First-principles data

| Crystal | Space group | Theory | Result |
|---|---|---|---|
| TiPTe | Immm | r2SCAN meta-GGA | cell volume 227.1 Å³; number of atoms in the cell 12; volume per atom 18.92 Å³ |
| KInS2 | I-4m2 | DFT (PBEsol) | unit cell volume 203.9 Å³; number of atoms in the cell 8; volume per atom 25.49 Å³ |
| R8 Ge | - | MACE-MPA-0 (machine-learned potential) | volume of the conventional unit cell (hexagonal axes) 518.4 Å³; number of atoms in the cell 24; volume per atom 21.60 Å³ |
| TiTa2NiAl8 | Pmm2 | DFT (PBEsol) | volume of the unit cell 181.2 Å³; number of atoms in the cell 12 |
| Rb2KTcO4 | I-4 | r2SCAN meta-GGA | unit cell volume 321.3 Å³; number of atoms in the cell 16 |
| K2TeO3 | P-3 | r2SCAN+rVV10 | unit-cell volume 234.2 Å³; number of formula units Z 2 |
| chalcopyrite CdGeAs2 | I-42d | PBEsol+D3(BJ) | cell volume (16 atoms) 389.9 Å³ |
| In3Ga3PAs5 | Pmm2 | r2SCAN meta-GGA | conventional cell volume (12 atoms) 300.8 Å³ |
| TaWC | P3m1 | DFT (PBE) | unit cell volume 39.82 Å³; number of atoms in the cell 3 |
| Co3RuSi4 | R3 | DFT (PBEsol) | conventional cell volume (hexagonal axes, 24 atoms) 269.5 Å³ |
| CeYAl2O6 | R32 | r2SCAN+U | volume of the unit cell (hexagonal axes) 313.8 Å³; number of atoms in the cell 30 |
| LiCeZnAs2 | P3m1 | r2SCAN meta-GGA | conventional cell volume (5 atoms) 108.5 Å³ |
| NaCl | I4/mcm | r2SCAN meta-GGA | conventional cell volume (Z = 8) 485.1 Å³ |
| PtSnS2 | P21/c | r2SCAN+rVV10 | cell volume V (Z = 8) 661.1 Å³ |
| Ag3SnTe4 | I-42m | r2SCAN+rVV10 | unit-cell volume (Z = 2) 513.8 Å³; volume per atom 32.11 Å³ |
| C15 CaAl2 | Fd-3m | r2SCAN meta-GGA | unit-cell volume 507.9 Å³; number of atoms in the cell 24 |